First-principles data

ZrHfYON glass (15.9 at.% Zr, 12 at.% Hf, 7.4 at.% Y, 59.4 at.% O and 5.2 at.% N) / r2SCAN+rVV10 (remark: a learned potential made the glass) / vibrational entropy at 300 K: 2.42 k_B per atom / zero-point energy: 65.9 meV/atom